r²SCAN predicts that W10Ge2C9 (P-6m2, no. 187) has a ρ_calc of 14.68 g/cm^3, an energy relative to competing phases of 92 meV/atom, a cohesive energy (E_coh) of 7.49 eV atom⁻¹ and a density of states at the Fermi level of 0.23 per eV per atom.